{"formula": "RaZn7Sc16O32", "sg": "P-43m, no. 215", "case": "compare: mixture", "xc": "PBEsol against the same mixture relaxed again", "energy above the competing phase assemblage at the GGA-PBEsol level [meV per atom]": 58}